First-principles data

Calculations on V_Zr in MgZrN₂ (space group R3̄m) (under the most favorable growth conditions for the defect) with r²SCAN with HSE06 band edges yield a formation energy in the +2 charge state with the Fermi level at the valence band maximum of 4.82 eV and a formation energy in the -4 charge state with the Fermi level at the valence band maximum of 10.51 eV.

Calculations on Hᵢ in ordered Mg₀.₂₅Cd₀.₇₅S (space group P4̄3m) (under the most favorable growth conditions for the defect) with r²SCAN+rVV10 with HSE06 band edges yield a formation energy in the +1 charge state with the Fermi level at the valence band maximum of 0.04 eV and a formation energy in the -1 charge state with the Fermi level at the valence band maximum of 4.29 eV.